| formula | symmetry | method | remark | total spin moment per formula unit [μB] |
|---|---|---|---|---|
| orthorhombic NaLa4NiO8 | #65 | PBE+U | another spin order may be lower | 0.99 |